HSE06 with spin–orbit coupling run on tetragonal SrLi4N2 (space group No. 141), holes finished: highest power factor over relaxation time (300 K) = 8.1 ×10¹⁰ W/(m K² s), highest power factor over relaxation time (600 K) = 15 ×10¹⁰ W/(m K² s), highest power factor over relaxation time (900 K) = 17 ×10¹⁰ W/(m K² s)
r²SCAN+rVV10 run on monoclinic Bi2SnLa4Se (space group No. 10) finished: field gradient Vzz (Sn) = -2.15 ×10²¹ V/m², field gradient's asymmetry (Sn) = 0.19, field gradient Vzz (Se) = 2.14 ×10²¹ V/m², field gradient's asymmetry (Se) = 0.78
r2SCAN run on monoclinic PuAg3Li2O6 (space group No. 12) finished: magnetic moment = 0.08 μB/atom
r²SCAN with the coupling to phonons run on cubic AlTb3 (space group No. 221) finished: Sommerfeld coefficient γ in r2SCAN = 18.46 mJ/(mol K²)